Computed values

| compound | symmetry | method | shear modulus of elasticity [GPa] | Young's modulus (Y) [GPa] | transverse contraction ratio | volumetric mass density [g/cm^3] | bulk modulus (K) [GPa] | universal anisotropy index A^U |
|---|---|---|---|---|---|---|---|---|
| monoclinic Ca6Ag3Sn5 | Cm | DFT (r2SCAN) | 24.4 | 62.3 | 0.28 | 4.98 | 46.3 | 0.34 |